Simulation summary

With PET-OMat-S (machine-learned potential), we obtain for the calcium magnesium tantalum nitride CaMg3Ta2N6 (space group P1, #1) a wavenumber of the lowest-lying optical phonon at the Brillouin zone centre (negative if imaginary) of 129.1 1/cm.

Calculations on the Ta-W-Ti compound Ta2WTi (space group Fm-3m, #225) (using the Ta2WCu cell parameters) with PET-OMat-S (machine-learned potential) yield a wavenumber of the lowest-lying optical phonon at the Brillouin zone centre (negative if imaginary) of 132.9 1/cm.

Calculations on Si5Ge (space group P3m1, #156) with GFN1-xTB (tight binding) yield a wavenumber of the lowest-lying optical phonon at the Brillouin zone centre (negative if imaginary) of 72.93 1/cm.

With r2SCAN meta-GGA, we obtain for In3Al2P2Sb3 (space group R3m, #160) ((0001) biaxial strain, ε = -1.5%) a wavenumber of the lowest-lying optical phonon at the Brillouin zone centre (negative if imaginary) of 30.55 1/cm.

Calculations on SrZnCuGe2 (space group I-4m2) with HSE06 hybrid DFT yield a wavenumber of the lowest-lying optical phonon at the Brillouin zone centre (negative if imaginary) of 62.29 1/cm.

With MACE-MPA-0 (machine-learned potential), we obtain for ZnGe4O9 (space group C2, #5) a wavenumber of the lowest-lying optical phonon at the Brillouin zone centre (negative if imaginary) of -95.72 1/cm.

With r2SCAN meta-GGA, we obtain for Th3P4-type Hf3N4 (+1.5% [110] uniaxial strain) a wavenumber of the lowest-lying optical phonon at the Brillouin zone centre (negative if imaginary) of 88.13 1/cm.

Calculations on orthorhombic CuGeO3 (space group Pmma) with CHGNet 0.3.0+D3(BJ) (machine-learned potential) (remark: not the ground state) yield a wavenumber of the lowest-lying optical phonon at the Brillouin zone centre (negative if imaginary) of 46.64 1/cm.

Calculations on Y4Hf3ZrP4 (space group C2/m) with r2SCAN meta-GGA yield a wavenumber of the lowest-lying optical phonon at the Brillouin zone centre (negative if imaginary) of 31.41 1/cm.

Calculations on Ir4Ni (space group Immm) with MACE-MPA-0 (machine-learned potential) yield a wavenumber of the lowest-lying optical phonon at the Brillouin zone centre (negative if imaginary) of 96.30 1/cm.

Calculations on Ta10AgAu (space group C2/m) with MACE-MPA-0 (machine-learned potential) yield a wavenumber of the lowest-lying optical phonon at the Brillouin zone centre (negative if imaginary) of -42.02 1/cm.

With DFT (PBEsol), we obtain for the calcium zinc silicide Ca2Zn3Si (space group R-3m, #166) a wavenumber of the lowest-lying optical phonon at the Brillouin zone centre (negative if imaginary) of 105.6 1/cm.

Calculations on Zr2Te3SeCl4 (space group Cm, #8) with PET-MAD-S 1.6 (machine-learned potential) yield a wavenumber of the lowest-lying optical phonon at the Brillouin zone centre (negative if imaginary) of 44.00 1/cm.

With HSE06 hybrid DFT, we obtain for the potassium magnesium copper sulfide KMgCuS2 (space group P2/c, #13) a wavenumber of the lowest-lying optical phonon at the Brillouin zone centre (negative if imaginary) of 50.67 1/cm.

With DFT (PBEsol), we obtain for the Ag-Cu compound AgCu8 (space group I4/mmm, #139) ((001) biaxial strain, ε = +0.8%) a wavenumber of the lowest-lying optical phonon at the Brillouin zone centre (negative if imaginary) of 64.17 1/cm.

Calculations on the Ir-Mg-Al compound Ir2MgAl (space group P4/mmm, #123) with HSE06 hybrid DFT yield a wavenumber of the lowest-lying optical phonon at the Brillouin zone centre (negative if imaginary) of 121.0 1/cm.

With DFT-LDA, we obtain for Mg3SeTe2 (space group I-4m2) a wavenumber of the lowest-lying optical phonon at the Brillouin zone centre (negative if imaginary) of 45.99 1/cm.

Calculations on MAX-phase Mo2GaC ((0001) biaxial strain, ε = +1%) with MACE-MPA-0 (machine-learned potential) yield a wavenumber of the lowest-lying optical phonon at the Brillouin zone centre (negative if imaginary) of 55.64 1/cm.

With EAM (force field), we obtain for the Pt-Co-Pd compound PtCo2Pd (space group P3m1, #156) a wavenumber of the lowest-lying optical phonon at the Brillouin zone centre (negative if imaginary) of 67.54 1/cm.

With GFN1-xTB (tight binding), we obtain for GeBi4Te7 (space group P-3m1, #164) ((0001) biaxial strain, ε = -2%) a wavenumber of the lowest-lying optical phonon at the Brillouin zone centre (negative if imaginary) of -143.9 1/cm.

Calculations on the Co-Ti-Ni compound Co4Ti3Ni (space group Im-3m, #229) with PET-OMat-S (machine-learned potential) yield a wavenumber of the lowest-lying optical phonon at the Brillouin zone centre (negative if imaginary) of -72.09 1/cm.

With r2SCAN meta-GGA, we obtain for ZrGeO4 (space group I41/amd, #141) a wavenumber of the lowest-lying optical phonon at the Brillouin zone centre (negative if imaginary) of 109.6 1/cm.

Calculations on GeSn9 (space group R3m) with SevenNet-l3i5 (machine-learned potential) yield a wavenumber of the lowest-lying optical phonon at the Brillouin zone centre (negative if imaginary) of 17.31 1/cm.

With PET-OMat-S+D3(BJ) (machine-learned potential), we obtain for BiCuO2 (space group P63/mmc) a wavenumber of the lowest-lying optical phonon at the Brillouin zone centre (negative if imaginary) of 20.12 1/cm.

Calculations on the Co-Pt compound CoPt (space group R-3m, #166) (using the RhPt cell parameters) with DFT (PBEsol) yield a wavenumber of the lowest-lying optical phonon at the Brillouin zone centre (negative if imaginary) of 42.28 1/cm.

Calculations on BaSrSn (space group F-43m) with DFT-LDA yield a wavenumber of the lowest-lying optical phonon at the Brillouin zone centre (negative if imaginary) of 95.09 1/cm.

Calculations on InGaAl2Sb4 (space group I-4) with r2SCAN meta-GGA yield a wavenumber of the lowest-lying optical phonon at the Brillouin zone centre (negative if imaginary) of 56.68 1/cm and a κL perpendicular to c at room temperature of 19.96 W/(m K).

With HSEsol, we obtain for the tantalum germanide TaGe2 (space group Fddd, #70) a wavenumber of the lowest-lying optical phonon at the Brillouin zone centre (negative if imaginary) of 107.7 1/cm.

With vdW-DF3-opt2, we obtain for the Ca-Pt-Sn compound CaPtSn (space group P4/nmm, #129) a wavenumber of the lowest-lying optical phonon at the Brillouin zone centre (negative if imaginary) of 12.80 1/cm.

Calculations on the manganese cadmium silicide Mn2CdSi (space group P4/mmm, #123) with r2SCAN meta-GGA (remark: doubtful) yield a wavenumber of the lowest-lying optical phonon at the Brillouin zone centre (negative if imaginary) of 93.21 1/cm.

Calculations on the Sc-Au compound ScAu4 (space group I4/m, #87) (under uniaxial strain of +2.4% in the [110] direction, other dimensions fixed) with PET-OMat-S (machine-learned potential) yield a wavenumber of the lowest-lying optical phonon at the Brillouin zone centre (negative if imaginary) of 63.01 1/cm.

With r2SCAN meta-GGA, we obtain for SiSe2 (space group Fdd2, #43) a wavenumber of the lowest-lying optical phonon at the Brillouin zone centre (negative if imaginary) of 28.24 1/cm.